{"compound": "Sc2HfSe4", "space_group": "Cmmm", "method": "r2SCAN", "Vzz at the Sc nucleus [×10²¹ V/m²]": -1.04, "Sc quadrupolar asymmetry parameter ηQ": 0.35, "size of the Sc NMR quadrupolar coupling CQ [MHz]": 5.54, "highest ν_NQR(Sc) [MHz]": 1.17, "Vzz at the Hf nucleus [×10²¹ V/m²]": -4.73, "Hf quadrupolar asymmetry parameter ηQ": 0.14}
{"compound": "La₃Au₃Sb₄", "space_group": "I4̄3d", "method": "r2SCAN+rVV10 and r2SCAN", "electron Fröhlich parameter αe": 0.150, "e⁻ polaron binding energy [meV]": 2.1, "electron polaron effective mass [m_e]": 0.32, "hole–LO-phonon Fröhlich coupling αh": 0.263, "polaron binding energy for holes [meV]": 3.7, "m* (hole polaron) [m_e]": 1.2}
{"compound": "MgV₂Ni₉", "space_group": "P4/mmm", "method": "r2SCAN", "⟨V_Bader⟩(Mg) [Å^3]": 4.8, "⟨V_Bader⟩(V) [Å^3]": 9.0, "⟨V_Bader⟩(Ni) [Å^3]": 12.3}
{"compound": "Hf3MoMn8", "space_group": "P1", "method": "r2SCAN", "ρλ along the worst axis [×10⁻¹⁶ Ω m²]": 35.2, "spin polarization of the current [%]": 6}
{"compound": "Ca₂FeIr₄Ge₃", "space_group": "P4̄m2", "method": "r2SCAN", "net magnetization [μB/atom]": 0.00}
{"compound": "n = 2 Ruddlesden–Popper Sr₃Ti₂O₇", "method": "r2SCAN", "bulk modulus divided by modulus of rigidity": 1.66, "P-wave velocity VP [km s⁻¹]": 7.42, "transverse speed of sound [km s⁻¹]": 4.29, "vm [km s⁻¹]": 4.76, "Debye temperature (ΘD) [K]": 604, "κph,min [W/m-K]": 1.6}
{"compound": "Ba₂InGaS₅", "space_group": "Cmc2₁", "method": "r2SCAN+rVV10", "F_vib including zero-point energy at 50 K [meV atom⁻¹]": 32, "F_vib including zero-point energy at 100 K [meV atom⁻¹]": 27, "F_vib including zero-point energy at 200 K [meV atom⁻¹]": 7, "F_vib including zero-point energy at 298 K [meV atom⁻¹]": -24, "F_vib including zero-point energy at 600 K [meV atom⁻¹]": -161, "F_vib including zero-point energy at 1000 K [meV atom⁻¹]": -403}
{"compound": "F-43m GaP(110) on Fd-3m Co3O4(110)", "method": "r2SCAN+rVV10 with HSE06 band edges", "valence-band edge of the film above that of the substrate [eV]": 0.82, "conduction-band edge of the film above that of the substrate [eV]": -0.17}